Simulation summary

Pr4O3I4 (Pmm2); r2SCAN+rVV10 (remark: 4f levels left out); energy above hull: 0.0 meV/atom; density: 6.08 g/cm³; formation energy with spin-orbit coupling: -2.624 eV/atom
MnF5 (Pbcm); r2SCAN+U+rVV10; energy above hull: 58 meV/atom; density: 3.32 g/cm³
Cu2MgO4 (Pbcm); r2SCAN; energy above hull: 12 meV/atom; cohesive energy: 4.26 eV/atom; density: 5.25 g/cm³
RbK2Mg2F7 (I4/mmm); r2SCAN; energy above hull: 8 meV/atom; cohesive energy: 4.46 eV/atom; density: 3.36 g/cm³
bismuth orthotantalate (BiTaO4) (C2/c); r2SCAN; energy above hull: 147 meV/atom; cohesive energy: 5.88 eV/atom; density: 7.98 g/cm³; formation energy with spin-orbit coupling: -2.189 eV/atom; vs measured: BiTaO4 (phase not stated): density = 9.149 g/cm³ (from XRD lattice parameters)
C16H14O2 (P2_12_12); r2SCAN+rVV10; energy above hull: 174 meV/atom; cohesive energy: 5.18 eV/atom; density: 1.36 g/cm³
Sm2NdK3Se6 (C2/m); r2SCAN+rVV10 (remark: 4f levels left out); energy above hull: 1 meV/atom; density: 4.79 g/cm³
Rb2SiSe2S (C2/m); r2SCAN+rVV10; energy above hull: 0.0 meV/atom; cohesive energy: 3.70 eV/atom; density: 3.40 g/cm³
CsCrBr3 (C2/c); r2SCAN+U+rVV10; energy above hull: 0.0 meV/atom; density: 4.47 g/cm³
C6H24N4O8 (P-1); r2SCAN+rVV10; energy above hull: 176 meV/atom; cohesive energy: 3.98 eV/atom; density: 1.47 g/cm³
C5H9N3O (P2_1/c); r2SCAN+rVV10; energy above hull: 201 meV/atom; cohesive energy: 4.45 eV/atom; density: 1.48 g/cm³
V3SIBr6 (Cm); r2SCAN+U+rVV10; energy above hull: 42 meV/atom; density: 4.47 g/cm³; formation energy with spin-orbit coupling: -0.942 eV/atom
NpLi7O6 (R3); r2SCAN+U; energy above hull: 37 meV/atom; density: 4.49 g/cm³
C16H12N2S3 (P-1); r2SCAN+rVV10; energy above hull: 194 meV/atom; cohesive energy: 5.13 eV/atom; density: 1.54 g/cm³
C16H11Cl4CsO6 (P-1); r2SCAN+rVV10; energy above hull: 271 meV/atom; cohesive energy: 4.96 eV/atom; density: 1.97 g/cm³
AgSnO5P (C2/c); r2SCAN; energy above hull: 30 meV/atom; cohesive energy: 4.76 eV/atom; density: 5.64 g/cm³; formation energy with spin-orbit coupling: -1.790 eV/atom